Q: What does r2SCAN+U give for Na3Cd2CoO6 in C2/m?
A: The closest Co–O contact distance is 1.91 angstrom, the closest Cd–O contact distance is 2.24 angstrom and the closest Na–O contact distance is 2.30 angstrom.

Q: What does r2SCAN with HSE06 band edges give for Sc vacancy in Ag2ScInO4 in P-3m1 (in equilibrium with the phases into which the crystal would decompose) (remark: further charges may be stable)?
A: The defect formation energy E^f for a mid-gap Fermi level is 4.51 eV.